| Crystal | Symmetry | Theory | Result |
|---|---|---|---|
| Ag<sub>3</sub>Sc<sub>3</sub>NpS<sub>8</sub> | R-3m, #166 | r2SCAN | cell volume V (hexagonal axes) 938.7 Å³; number of formula units Z 3; volume per atom 20.86 Å³ |
| PbSe | Cmcm | optB88-vdW | cell volume V 241.9 Å³; number of formula units Z 4 |
| YCu<sub>4</sub>In | F-43m, #216 | PBEsol | cell volume V (Z = 4) 362.8 Å³ |
| tetragonal lead titanate | - | PBE | cell volume V (Z = 1) 70.42 Å³ |
| Nb<sub>3</sub>MnSi<sub>2</sub>Sn<sub>2</sub> | P-6m2, #187 | HSE06 | cell volume V 297.3 Å³; number of formula units Z 2 |
| Th<sub>6</sub>Ni<sub>5</sub>Bi<sub>4</sub>Sb<sub>4</sub> | I-4, #82 | r2SCAN | cell volume V (38 atoms) 909.0 Å³ |
| Ba<sub>2</sub>GeS<sub>3</sub> | C2/c, #15 | BLYP | cell volume V (24 atoms) 767.2 Å³; volume per atom 31.97 Å³ |
| HgS (mercury sulfide) | C2/c, #15 | r2SCAN | cell volume V (Z = 8) 407.7 Å³; volume per atom 25.48 Å³ |
| BaLa<sub>2</sub>Ir | R3m, #160 | LDA | cell volume V (hexagonal axes, 12 atoms) 438.3 Å³ |
| C<sub>3</sub>O<sub>6</sub>N<sub>8</sub> | P2<sub>1</sub>2<sub>1</sub>2, #18 | r²SCAN+D4 | cell volume V (Z = 4) 830.3 Å³; volume per atom 12.21 Å³ |
| NaAlTe<sub>2</sub> | C2, #5 | r2SCAN | cell volume V (16 atoms) 606.6 Å³ |
| La4TiSn8 | Pmm2 | r2SCAN | cell volume V 379.1 Å³; number of atoms in the cell 13; volume per atom 29.16 Å³ |
| YCu4Al8 | I4/mmm | PBE | cell volume V (26 atoms) 399.4 Å³ |
| InN (indium nitride) | - | GFN1-xTB (tight binding) | cell volume V 69.68 Å³; number of atoms in the cell 4 |
| SrMg<sub>3</sub>La<sub>2</sub> | P4/mmm, #123 | optPBE-vdW | cell volume V (Z = 1) 197.5 Å³; volume per atom 32.91 Å³ |
| LaIrAl<sub>3</sub> | I4mm, #107 | LDA | cell volume V (10 atoms) 194.6 Å³; volume per atom 19.46 Å³ |